At the RPA on RPBE's orbitals, for r2SCAN+rVV10's lowest face level, ordered ScTe0.5S0.5 (space group R3m) shows a surface formation energy calculated within the random-phase approximation (RPA) of 0.87 J m-2.
At the RPA on RPBE's orbitals, for r2SCAN+rVV10's lowest face level, LiAlC (space group F-43m) shows a surface formation energy calculated within the random-phase approximation (RPA) of 1.67 J m-2.